First-principles data

crystal, symmetry, theory, remark, result
α-gallium(III) nitride, -, DFT-HSE06, -, unit cell volume (4 atoms) 45.48 Å³
trigonal Cu6NiS7, P3m1, DFT-r2SCAN, -, unit cell volume 236.3 Å³; number of formula units Z 1
orthorhombic Ca8Pd5AuZn2, Fmm2, DFT-PBEsol, -, unit cell volume (64 atoms) 1509 Å³; volume per atom 23.57 Å³
ZrRh4Ga3, R-3m, DFT-PBEsol, -, "unit cell volume (hexagonal axes, 24 atoms) 344.6 Å³; volume per atom 14.36 Å³"
tetragonal LaCuTe, P4/nmm, DFT-PBEsol, -, unit cell volume (Z = 2) 157.0 Å³
α-trimagnesium dibismuthide, P-3m1, BLYP, -, unit cell volume 150.1 Å³; number of atoms in the cell 5
WSb2F, C2/m, r2SCAN+rVV10, -, unit cell volume 2170 Å³; number of atoms in the cell 96
monoclinic CoSnF4, C2/c, r2SCAN+U+rVV10, -, unit cell volume (24 atoms) 314.6 Å³
monoclinic CoFeVO5, C2/c, DFT-r2SCAN, -, unit cell volume 382.4 Å³; number of atoms in the cell 32
In3Ga3NP4As, P1, DFT-r2SCAN, -, unit cell volume (12 atoms) 256.7 Å³
monoclinic Li2TiO3 (lithium metatitanate), C2/c, rigid-ion Morse (force field), -, unit cell volume (24 atoms) 213.8 Å³; volume per atom 8.909 Å³
hexagonal MgZnGe, P63/mmc, DFT (LDA), -, unit cell volume (Z = 2) 105.5 Å³
tetragonal K2CdH4, I4/mmm, DFT-PBEsol, -, unit cell volume 223.6 Å³; number of atoms in the cell 14
K3Ni2F8, Pmma, DFT-HSE06, -, unit cell volume (26 atoms) 394.7 Å³
cubic SrF2, Fm-3m, DFT (LDA), -, unit cell volume (12 atoms) 182.3 Å³; volume per atom 15.19 Å³
rhombohedral Y2NP, R-3m, PET-OMAD-S (machine-learned potential), -, "unit cell volume (hexagonal axes, Z = 3) 213.9 Å³"
monoclinic CrAu5, P2/m, DFT-r2SCAN, not the ground state, unit cell volume 103.3 Å³; number of atoms in the cell 6
rhombohedral Ni3Ag2AuIn6, R-3, DFT-r2SCAN, -, unit cell volume (hexagonal axes) 713.4 Å³; number of formula units Z 3
orthorhombic LaFeLu2O6, Amm2, CHGNet 0.3.0 (machine-learned potential), -, unit cell volume 266.5 Å³; number of atoms in the cell 20; volume per atom 13.33 Å³
tetragonal InNbO4 (indium orthoniobate), I-4m2, DFT-PBEsol, -, unit cell volume (Z = 2) 166.8 Å³
rhombohedral Fe6ZrGe4, R-3m, DFT-r2SCAN, not the ground state, "unit cell volume (hexagonal axes, 33 atoms) 454.7 Å³"
rhombohedral HfGaS2, R-3m, DFT-PBEsol, -, unit cell volume (hexagonal axes) 265.3 Å³; number of atoms in the cell 12; volume per atom 22.11 Å³
tetragonal LuMnCoB2, I-4m2, DFT-r2SCAN, -, unit cell volume 111.4 Å³; number of formula units Z 2
TaTiO4, Cmmm, CHGNet 0.3.0 (machine-learned potential), -, unit cell volume 137.8 Å³; number of formula units Z 2
rhombohedral Mg3WO6, R3, DFT-r2SCAN, -, "unit cell volume (hexagonal axes, Z = 3) 315.0 Å³"
tetragonal Y2ScInO, P4/mmm, MACE-MPA-0 (machine-learned potential), -, unit cell volume 105.0 Å³; number of formula units Z 1; volume per atom 21.00 Å³
cubic AuNiIn, F-43m, DFT-PBEsol, -, unit cell volume 226.7 Å³; number of atoms in the cell 12; volume per atom 18.89 Å³
orthorhombic NaPrMn2Se4, Imma, DFT-r2SCAN, -, unit cell volume (32 atoms) 751.4 Å³; volume per atom 23.48 Å³
Ag3Hf2F14, P-1, DFT-r2SCAN, -, unit cell volume 280.6 Å³; number of atoms in the cell 19
B2 AgCd, -, DFT (LDA), -, unit cell volume 34.97 Å³; number of atoms in the cell 2
Ti8CdCu3, C2/m, DFT-r2SCAN, -, unit cell volume 384.5 Å³; number of formula units Z 2
tetragonal Ba2ZnAg3Sn4, P-4m2, DFT-PBEsol, -, unit cell volume 254.7 Å³; number of atoms in the cell 10